The (001) face of KICl<sub>2</sub> (space group C2/c) (thickness t = 13.0 Å) was studied in DFT-LDA, where its valence band maximum below the vacuum level equals 6.40 eV.

The (11-20) face of CdIn<sub>4</sub>P<sub>4</sub>Se (space group R3m) (outermost layer CdIn<sub>4</sub>P<sub>4</sub>Se, subsurface CdIn<sub>4</sub>P<sub>4</sub>Se, from the bulk band edges) was studied in HSE06 hybrid DFT, where its valence band maximum below the vacuum level equals 5.61 eV.

ZrRhGe (space group Pnma) was studied in r²SCAN+rVV10, where its density ρ equals 8.91 g/cm^3, its ΔE vs. competing phases equals -89 meV/atom, its atomization energy per atom equals 6.31 eV per atom and its N(E<sub>F</sub>) equals 0.61 per eV per atom.

Within HSE06 hybrid DFT, C<sub>20</sub>H<sub>14</sub>CdO<sub>10</sub> (space group P-1) is found to have a calculated direct gap E<sub>g</sub>^dir of 3.57 eV and a calculated energy gap including spin-orbit interaction of 3.53 eV.

Within HSE06 hybrid DFT, a substitutional carbon impurity at the oxygen site (C<sub>O</sub>) in NdB<sub>3</sub>O<sub>6</sub> (space group C2/c) (Wyck. 8f, x/a = 0.1, y/b = 0.31, z/c = 0.99) (remark: further charges may be stable; 4f levels left out) is found to have an E(1−/2−) - E<sub>VBM</sub> of 3.99 eV and an E<sub>CBM</sub> - E(1−/2−) of 3.39 eV.

antiperovskite Mn<sub>3</sub>SnN (space group Pm-3m) was studied in r2SCAN meta-GGA, where its wavelength at the reflectance minimum equals 440 nm and its reflectivity at the dip equals 41 %.

Within r2SCAN meta-GGA, La<sub>2</sub>MgAu<sub>4</sub>Zn<sub>3</sub> (space group P-4m2) is found to have a calculated energy gap including spin-orbit interaction of 0.00 eV.

CuGaTeSe (space group Cc) was studied in r²SCAN+rVV10 and r²SCAN, where its Tr(ε<sub>∞</sub>)/3 equals 10.65.

CaAlBSnO<sub>6</sub> (space group R3) was studied in HSE06+BSE, where its binding energy E<sub>bind</sub> of the lowest momentum-direct exciton equals 0.824 eV, its first bright exciton energy E<sub>X</sub> equals 3.911 eV and its refractive index at λ = 589 nm from the Bethe–Salpeter equation equals 1.850.

Within TASK, NaAu<sub>3</sub>HfTe<sub>4</sub> (space group P-43m) (+3.6% biaxial strain parallel to (001), zero out-of-plane strain) is found to have a calculated direct band gap of 1.284 eV.

InVF<sub>3</sub> (space group C2/m) was studied in r²SCAN+U+rVV10, where its second-order elastic constant C<sub>46</sub> equals 1.5 GPa.

Within Boltzmann equation in r²SCAN+U, Cu2Zn3Sb4O16 (space group P1) is found to have a wave-like tunneling fraction of the lattice thermal conductivity at room temperature from the Boltzmann transport equation with r2SCAN+U of 40.63 %, a ratio of κ<sub>ph</sub> along the most conductive direction to that along the least conductive (300 K, Boltzmann equation, r²SCAN+U) of 2.09, a minimum over directions of the lattice thermal conductivity κ<sub>l</sub> at room temperature from Boltzmann transport using r2SCAN with a Hubbard U correction of 0.84 W/(m·K), a mean relative phonon linewidth at room temperature (BTE, r2SCAN+U) of 5.21 % and an orientation-averaged phonon thermal conductivity at room temperature from r²SCAN+U Boltzmann transport calculations of 1.36 W/(m·K).

A substitutional aluminum impurity at the zirconium site (Al<sub>Zr</sub>) in HfZr<sub>3</sub>O<sub>8</sub> (space group P1) (site 1a: 0.53 1.0 0.5) was studied in r²SCAN with HSE06 band edges, where its E(1+/1−) - E<sub>VBM</sub> equals 1.23 eV and its E<sub>CBM</sub> - E(1+/1−) equals 4.31 eV.

Within r2SCAN meta-GGA, MgZr<sub>3</sub>Co<sub>8</sub> (space group R3m) is found to have a second-order elastic constant C<sub>11</sub> of 225 GPa, a second-order elastic constant C<sub>12</sub> of 132 GPa, a second-order elastic constant C<sub>13</sub> of 99.6 GPa, a second-order elastic constant C<sub>33</sub> of 243 GPa, a second-order elastic constant C<sub>44</sub> of 33.2 GPa and a second-order elastic constant C<sub>14</sub> of -20.4 GPa.

Sr<sub>2</sub>LaTaO<sub>6</sub> (space group C2/m) ((001) in-plane biaxial strain of -3%) was studied in HSE06 hybrid DFT, where its maximum first-shell bond length around lanthanum equals 2.383 Å and its out-of-plane strain ε<sub>⊥</sub> for the (001) orientation equals 3.026 %.

RbMgAuTe<sub>2</sub> (space group C2/m) was studied in HSE06 hybrid DFT, where its calculated largest E<sub>g</sub> near the Fermi energy equals 2.836 eV and its calculated gap between the highest occupied and lowest unoccupied levels equals 2.836 eV.

Within r2SCAN meta-GGA, recoil-free γ-ray resonance absorption by neptunium-237 in Sr<sub>2</sub>LaNpO<sub>6</sub> (space group P2<sub>1</sub>/c) is found to have an isomeric shift of Np referred to NpAl<sub>2</sub> of -38 mm/s.

Conduction electrons in KAuO<sub>2</sub> (space group Pmmm) was studied in HSE06 + SOC, where its maximum S²σ/τ at room temperature equals 10 ×10¹⁰ W/(m K² s), its maximum S²σ/τ at 600 K equals 31 ×10¹⁰ W/(m K² s) and its maximum S²σ/τ at 900 K equals 55 ×10¹⁰ W/(m K² s).

Within r2SCAN meta-GGA, Sc<sub>4</sub>IrNi<sub>2</sub>Zn (space group R-3m) (ε_[1-100] = -0.5%, uniaxial) is found to have a DOS near E<sub>F</sub> (about ±0.2 eV) of 0.578 states/eV per atom, a ΔE vs. the undeformed cell of 0.221 meV/atom and a uniaxial stress σ (positive in tension) of -0.704 GPa.

CaCoSi<sub>2</sub> (space group Cmcm) was studied in r2SCAN meta-GGA, where its Bader partial charge averaged over Ca sites equals 1.35 e, its Bader partial charge averaged over Co sites equals -1.01 e and its Bader partial charge averaged over Si sites equals -0.17 e.

Within r2SCAN meta-GGA, ScPd<sub>2</sub>Cu<sub>2</sub> (space group C2/m) is found to have a bulk resistivity times mean free path along the axis where the product is largest of 13.0 ×10⁻¹⁶ Ω m².

RuO<sub>4</sub> (space group I-42m) (external pressure of 1.5 GPa) was studied in r²SCAN+D3(BJ), where its lowest q = 0 optical phonon frequency ν<sub>opt</sub> (minus sign if imaginary) equals 126.7 cm^-1.

Mg2TaNi3Sb3 (space group Cc) was studied in r2SCAN meta-GGA, where its number of 5d electrons per tantalum atom in filled states equals 4.1, its occupied Ta 5d band centre relative to the VBM equals -2.93 eV, its number of 3d electrons per nickel atom in filled states equals 9.0, its occupied Ni 3d band centre relative to the VBM equals -2.50 eV, its number of 5s electrons per antimony atom in filled states equals 1.6 and its occupied Sb 5s band centre relative to the VBM equals -10.38 eV.

Within r²SCAN+U, UO<sub>3</sub> (space group Pm-3m) is found to have an enthalpy of formation of -3.13 eV per atom. In experiments on it, the formation enthalpy is -290 kcal/mol (δ, 298 K, solution calorimetry).